DFT results

We ran HSE06 on Sr2Ca2Dy2NiAl2O11 in C2/m (remark: 4f levels left out) and found that its calculated electronic band gap is 4.42 eV.
We ran PBEsol on tetragonal Ga5OsU in P4/mmm, no. 123 ((100) in-plane biaxial strain of +3%, no out-of-plane cell relaxation) and found that its N(E) within ~0.4 eV of EF is 0.859 states/eV per atom, its maximum site-projected spin moment is 1.812 μ_B, its strain-induced change in total energy is 27.41 meV/atom and its ⟨σ∥⟩ (tension positive) is 7.622 GPa.
We ran r²SCAN+rVV10 on C22H24O16Pr2 in P-1 (remark: 4f levels left out) and found that its E_hull is 113 meV/atom and its ρ is 2.12 g/cc.
We ran HSE06 on Ge substituting for Ga in Ni2AuGa in P4/mmm (1 in 8) and found that its substitutional energy is 0.47 eV.
When γ-CuTi is calculated with r²SCAN, the averaged Ti self-IFC is 162 N/m and the averaged Cu self-IFC is 99 N/m.
We ran PBEsol on monoclinic NbTaPb4Li6N8 in C2, no. 5 (lattice fixed to that of Li6Ba4TaNbN8) and found that its strong-absorption onset (α = 10 μm⁻¹) is 1.966 eV, its optical reflectivity at a wavelength of 589 nm is 33.09 %, its refractive index at 589 nm is 3.613, its imaginary part of the refractive index at 589 nm is 0.564, its refractive index at 193 nm is 1.498 and its imaginary part of the refractive index at 193 nm is 2.181.
When orthorhombic NiMgO2 in Pmmm, no. 47 is calculated with DD-RSH-CAM, the magnetic moment per atom is 0.00 μB per atom.
We ran r²SCAN+U and HSE06 on monoclinic Co2CuF9 in C2, no. 5 and found that its maximum polar-mode LO frequency ωLO is 706 cm⁻¹.
When Tl3Ca2USe6 in C2/m is calculated with r²SCAN+rVV10, the average phonon frequency of the Tl atoms is 43 cm⁻¹, the average phonon frequency of the Ca atoms is 175 cm⁻¹, the average phonon frequency of the U atoms is 113 cm⁻¹ and the average phonon frequency of the Se atoms is 123 cm⁻¹.
When hexagonal Mg3Ca4H14 in P-62m, no. 189 is calculated with HSE06, the calculated electronic band gap is 4.21 eV.
When tetragonal In5HfMg4 in P4/mmm, no. 123 is calculated with r²SCAN, the DOS at the Fermi level is 0.43 per eV per atom.
We ran PBEsol on monoclinic Ag4CdCaS4 in C2/m, no. 12 and found that its lowest optical phonon frequency at Γ (imaginary shown as negative) is 31.24 cm⁻¹.
When cubic double perovskite TaHoBa2O6 is calculated with r²SCAN, the bulk modulus B is 156 GPa.
We ran PBEsol on triclinic Mg2SiGeP2As2 in P1, no. 1 (P1-type order, 58% pairs of dissimilar atoms) and found that its hole effective mass (harmonic mean over directions) is 0.279 m_0 and its relative energy vs. the C2 ordering with 67% heteroatomic pairs is -0.362 meV/atom.
We ran HSE06 on SnZnTe2 in P63mc and found that its calculated electronic band gap is 0.58 eV.
When tetragonal Sn2Ir2Y in P4/nmm, no. 129 is calculated with r²SCAN, the DOS at the Fermi level is 0.51 per eV per atom.
When a random alloy of Sc0.5Bi0.5VO4 in I41/amd is calculated with r²SCAN, the average volume per atom is 13.0 Å3/atom.
We ran r²SCAN with HSE06 band edges on an Ag vacancy in monoclinic W2InAgO8 in P2/c, no. 13 (in the growth regime where the defect forms most readily) (remark: further charges may be stable) and found that its formation energy with the Fermi level at midgap is 0.52 eV.
We ran MACE-MPA-0 (machine-learned potential) on trigonal Si5C in P3m1, no. 156 (biaxially strained by +0.8% in the (0001) plane) and found that its strain-induced change in total energy is 0.970 meV/atom and its ⟨σ∥⟩ (tension positive) is 1.136 GPa.
When tetragonal NiMo2Ti2 in I4/mmm, no. 139 is calculated with r²SCAN, the ε″ (interband, 3 eV) is 22 and the ε″ (interband, 5 eV) is 14.
When cubic Laves phase Ir2Lu is calculated with r²SCAN, the DOS at the Fermi level is 0.55 per eV per atom.
When orthorhombic Pb4Mn in Fmmm, no. 69 (biaxially strained by -2% in the (001) plane) is calculated with PBEsol (remark: not the ground state), the magnetic moment per atom is 0.00 μB per atom.
When monoclinic SnHgAg2Te2S2 in C2, no. 5 is calculated with r²SCAN, the ρ is 6.15 g/cc, the energy relative to competing phases is 42 meV/atom and the cohesive energy is 2.72 eV/atom.
We ran HSE06 on triclinic C6H20BGaO in P-1, no. 2 and found that its calculated direct band gap is 7.08 eV and its calculated fundamental gap including spin–orbit effects is 7.05 eV.